DFT results

formula; space group; system; method; remark; result
CaRhP; P-6m2; -; WC; doubtful; density of states within about 0.2 eV of the Fermi level 0.719 states/eV per atom
Mn2Ir; C2/m, no. 12; -; r²SCAN; -; density of states within about 0.2 eV of the Fermi level 0.960 states/eV per atom
Sc2PtCu2; I4/mmm, no. 139; -; HSE; -; density of states within about 0.2 eV of the Fermi level 0.353 states/eV per atom
ScZrP; P4/nmm, no. 129; keeping the ScTiP lattice; TPSS; -; density of states within about 0.2 eV of the Fermi level 0.746 states/eV per atom
TiTaSb; I4/mmm, no. 139; shear strain of +3.6% between the [001] and [110] directions; r2SCAN+SOC; -; "density of states within about 0.2 eV of the Fermi level 0.553 states/eV per atom; energy relative to the unstrained cell 3.186 meV/atom; shear stress 1.464 GPa"
CaGe2Zn2; I4/mmm, no. 139; -; r²SCAN; -; "density of states within about 0.2 eV of the Fermi level 0.235 states/eV per atom; Drude plasma energy (mean over directions) 4.049 eV; Drude plasma energy (in the basal plane) 4.282 eV; Drude plasma energy (along c) 3.539 eV; resistivity times mean free path, ρλ (mean over directions) 23.76 10⁻¹⁶ Ω m²; resistivity times mean free path, ρλ (in the basal plane) 22.24 10⁻¹⁶ Ω m²"
NiAuSn8; C222, no. 21; -; DFT-LDA; -; density of states within about 0.2 eV of the Fermi level 0.427 states/eV per atom
Nb4V2C3; -; slab model of the (10-10) surface, t_film ≈ 9 Å, surface ∥ parent {11-20}_hex, Hf replacing the outermost Nb; HSE; -; density of states within about 0.2 eV of the Fermi level 0.391 states/eV per atom
Sc4BSb2; I4/mmm, no. 139; -1% equibiaxial strain in (100); N12; -; "density of states within about 0.2 eV of the Fermi level 0.680 states/eV per atom; energy relative to the unstrained cell 2.991 meV/atom; mean in-plane stress, positive in tension -2.208 GPa"
SmFeSn; P4/nmm; -; PBEsol+U; -; "density of states within about 0.2 eV of the Fermi level 1.139 states/eV per atom; spin polarisation near the Fermi level -28.62 %; largest spin moment on one atom 5.705 μB"
Sc2PtAl4Pb2; I4/mmm; -; TPSS; -; density of states within about 0.2 eV of the Fermi level 0.399 states/eV per atom
ordered Mg0.5Zn0.5Pd; Cmmm, no. 65; -; GGA-PBEsol; -; "density of states within about 0.2 eV of the Fermi level 0.267 states/eV per atom; mean Fermi velocity 8.655 10⁵ m/s; shear modulus (Hill average) 42.77 GPa; Young's modulus (Hill average) 116.0 GPa; Drude plasma energy (mean over directions) 6.843 eV; resistivity times mean free path, ρλ (mean over directions) 11.76 10⁻¹⁶ Ω m²"